{"compound": "CdIn2GeAs4", "space_group": "I-4", "system": "(102) surface", "method": "DFT-r2SCAN", "remark": "on the second side of (102), nearest to As and Ge", "barrier to splitting gaseous H2 in r2SCAN [eV]": 0.591, "transition-state energy for splitting H2 in r2SCAN [eV]": 0.59}